Task: estimate the r2SCAN+rVV10 result for CuAl₅Te₄S₄ (P1, #1).
Answer: volume of the conventional unit cell 351.4 Å³, number of atoms in the cell 14 and volume per atom 25.10 Å³

Task: estimate the DFT-PBEsol result for TaMo₄ (I4/mmm, #139).
Answer: volume of the conventional unit cell 157.4 Å³ and number of formula units Z 2

Task: estimate the WC result for SrMg₆AlIn (P4mm, #99).
Answer: volume of the conventional unit cell (Z = 1) 221.9 Å³

Task: estimate the r2SCAN+D3(BJ) result for Bi₂S₂Te (R3m, #160).
Answer: volume of the conventional unit cell (hexagonal axes) 430.1 Å³, number of atoms in the cell 15 and volume per atom 28.67 Å³

Q: What does DFT-r2SCAN give for silver carbonate (P2₁/m, #11)?
A: The volume of the conventional unit cell is 150.1 Å³ and the number of formula units Z is 2.

Q: What does DFT-r2SCAN give for ScMgAl (P63/mmc)?
A: The volume of the conventional unit cell (Z = 2) is 123.2 Å³.

Q: What does DFT-r2SCAN give for CoZnB (Cmcm, #63)?
A: The volume of the conventional unit cell (156 atoms) is 1549 Å³.

Q: What does DFT-r2SCAN give for LiAlTa₂Nb₂O₁₂ (Cmm2, #35)?
A: The volume of the conventional unit cell is 395.3 Å³ and the number of atoms in the cell is 36.

Task: estimate the DFT-HSE06 result for SrAgBiSe₃ (P2₁/m, #11).
Answer: volume of the conventional unit cell 330.5 Å³ and number of atoms in the cell 12

Task: estimate the DFT-r2SCAN result for Ti₆IrCu (I4/mmm, #139).
Answer: volume of the conventional unit cell 252.8 Å³ and number of formula units Z 2

Task: estimate the DFT-r2SCAN result for KCu₄Se₃ (P4/mmm, #123).
Answer: volume of the conventional unit cell 155.8 Å³, number of formula units Z 1 and volume per atom 19.48 Å³

Task: estimate the DFT-PBE result for V₃InN₄ (Pm3̄m, #221) (remark: not the ground state).
Answer: volume of the conventional unit cell 80.70 Å³ and number of formula units Z 1

Q: What does DFT-r2SCAN give for CuAuRe2O8 (I-4)?
A: The volume of the conventional unit cell is 316.2 Å³, the number of formula units Z is 2 and the volume per atom is 13.18 Å³.

Q: What does RPBE give for Cd₂Zn₂S₃Se (P3m1, #156)?
A: The volume of the conventional unit cell is 201.2 Å³ and the number of formula units Z is 1.

Q: What does TM give for TiMo₂CN₂ (I4mm, #107)?
A: The volume of the conventional unit cell (Z = 2) is 122.6 Å³.

Q: What does HSEsol give for Sc₂IBr₂ (C2/m, #12)?
A: The volume of the conventional unit cell (Z = 4) is 621.2 Å³ and the volume per atom is 31.06 Å³.

Q: What does DFT-r2SCAN give for WMoPt₂ (Pmm2, #25)?
A: The volume of the conventional unit cell is 60.76 Å³ and the number of atoms in the cell is 4.

Q: What does DFT-r2SCAN give for Cu2HgBr2I2 (P1)?
A: The volume of the conventional unit cell is 216.0 Å³ and the number of atoms in the cell is 7.

Q: What does DFT-PBE give for InBNAs (R3m, #160)?
A: The volume of the conventional unit cell (hexagonal axes, Z = 3) is 184.0 Å³.

Task: estimate the r2SCAN+rVV10 result for NaPtAlO₄ (Imma, #74).
Answer: volume of the conventional unit cell (28 atoms) 308.6 Å³

Q: What does DFT-r2SCAN give for Li2Zr3N4 (P63/mmc)?
A: The volume of the conventional unit cell (Z = 2) is 197.3 Å³ and the volume per atom is 10.96 Å³.

Q: What does DFT (LDA) give for Hf₂PS₂ (R3̄m, #166)?
A: The volume of the conventional unit cell (hexagonal axes, Z = 3) is 287.7 Å³ and the volume per atom is 19.18 Å³.

Q: What does DFT-r2SCAN give for WAs (Cmcm, #63)?
A: The volume of the conventional unit cell (24 atoms) is 380.6 Å³ and the volume per atom is 15.86 Å³.

Task: estimate the DFT-r2SCAN result for Mg₆Bi₂N (Fm3̄m, #225).
Answer: volume of the conventional unit cell (36 atoms) 736.6 Å³

Task: estimate the r2SCAN+rVV10 result for AlTeBr (P21/c).
Answer: volume of the conventional unit cell (12 atoms) 387.1 Å³ and volume per atom 32.26 Å³

Q: What does DFT-r2SCAN give for HfRhPtIn (F4̄3m, #216)?
A: The volume of the conventional unit cell is 276.0 Å³, the number of formula units Z is 4 and the volume per atom is 17.25 Å³.

Q: What does r2SCAN+rVV10 give for ZrTaAs2 (P-6m2)?
A: The volume of the conventional unit cell is 152.6 Å³ and the number of atoms in the cell is 8.

Q: What does rev-vdW-DF2 give for OsHCl₆ (C2/m, #12)?
A: The volume of the conventional unit cell is 360.2 Å³ and the number of formula units Z is 2.

Task: estimate the HSE06+D3 result for C₄H₁₂Br₆O₄Ta₂ (P1̄, #2).
Answer: volume of the conventional unit cell (Z = 1) 430.7 Å³

Q: What does DFT-HSE06 give for La2PtSe (R-3m)?
A: The volume of the conventional unit cell (hexagonal axes) is 342.4 Å³ and the number of formula units Z is 3.

Q: What does r2SCAN+rVV10 give for cubic Laves phase ZrV₂?
A: The volume of the conventional unit cell (24 atoms) is 403.7 Å³.

Task: estimate the SevenNet-l3i5 (machine-learned potential) result for In₂GaAl₂N₅ (I4̄m2, #119).
Answer: volume of the conventional unit cell 257.3 Å³ and number of atoms in the cell 20